Computed values

With r2SCAN, we obtain for MnPd15Au4 [P4/mmm] a unit cell volume (Z = 1) of 308.4 Å³ and a volume per atom of 15.42 Å³.

Calculations on V2Fe2PtNi3 [I4mm] with PBEsol yield a cell volume (Z = 2) of 187.6 Å³ and a volume per atom of 11.73 Å³.

With r²SCAN+rVV10, we obtain for Y5Bi3 [P6_3/mcm] a conventional cell volume of 460.2 Å³ and a number of formula units Z of 2.

Calculations on La3AuGa2 [P4/mmm] with r²SCAN+D3(BJ)-ATM yield a volume of the unit cell (6 atoms) of 158.8 Å³ and a volume per atom of 26.47 Å³.

Calculations on B2 ScPt [Pm-3m] with r2SCAN yield a unit-cell volume (2 atoms) of 35.44 Å³ and a volume per atom of 17.72 Å³.

With PBEsol, we obtain for In6Te2S [C2/m] a unit-cell volume (Z = 2) of 499.2 Å³.

With r2SCAN, we obtain for Ir2NiSi [I4/mcm] a conventional cell volume (Z = 4) of 206.9 Å³.

With r2SCAN, we obtain for Fe4Be21B3 [R-3m] a conventional cell volume (hexagonal axes) of 1292 Å³ and a number of atoms in the cell of 168.

With MACE-MPA-0+D3(BJ) (machine-learned potential), we obtain for fluorite-type silicon(IV) oxide a cell volume of 94.10 Å³ and a number of formula units Z of 4.

Calculations on AlB3Sb4 [R3m] with SCAN+rVV10 yield a unit-cell volume (hexagonal axes) of 494.2 Å³ and a number of atoms in the cell of 24.

Calculations on BeAg2SiTe2Se2 [C2] with SevenNet-l3i5 (machine-learned potential) yield a unit cell volume of 416.1 Å³, a number of formula units Z of 2 and a volume per atom of 26.00 Å³.

With PET-OMAD-S (machine-learned potential), we obtain for Ca3Se2Te [P-3m1] a unit-cell volume of 162.6 Å³ and a number of formula units Z of 1.

Calculations on NaCl-type strontium monotelluride with PET-OMat-S (machine-learned potential) yield a unit cell volume of 304.3 Å³ and a number of formula units Z of 4.

Calculations on Nb4Cr2RuPd [Pm] with PBEsol yield a unit cell volume of 122.4 Å³, a number of atoms in the cell of 8 and a volume per atom of 15.30 Å³.

Calculations on NiPdB [P2_1/m] with r2SCAN yield a volume of the conventional unit cell (6 atoms) of 63.00 Å³.

Calculations on (H3O)Cs3(SO4)2·H2O [Cm] with r2SCAN yield a cell volume V of 686.0 Å³ and a number of atoms in the cell of 40.

Calculations on Na2Sb2Te3Se [Pm] with LDA yield a unit cell volume of 226.3 Å³ and a number of formula units Z of 1.

Calculations on SnGe5 [Cm] with SOGGA yield a unit cell volume (Z = 2) of 293.2 Å³.

Calculations on pyrite-type ruthenium(IV) sulfide with SevenNet-l3i5 (machine-learned potential) yield a unit-cell volume (Z = 4) of 180.8 Å³ and a volume per atom of 15.06 Å³.

With HSE06, we obtain for ordered Sc0.8Ga0.2N [Immm] a unit cell volume (20 atoms) of 220.3 Å³ and a volume per atom of 11.01 Å³.

Calculations on hexagonal Pd2Ge [P-62m] with PET-OMAD-S (machine-learned potential) yield a conventional cell volume of 132.2 Å³ and a number of formula units Z of 3.

With r2SCAN, we obtain for NaCuScCl6 [C2] a cell volume V (Z = 2) of 431.8 Å³ and a volume per atom of 23.99 Å³.

Calculations on Ni8Li [I4/mmm] with HISS (remark: doubtful) yield a unit cell volume of 219.4 Å³ and a number of formula units Z of 2.

With r²SCAN+rVV10, we obtain for WO2F2 (tungsten dioxydifluoride) [Pmc2_1] a unit cell volume of 191.9 Å³ and a number of atoms in the cell of 10.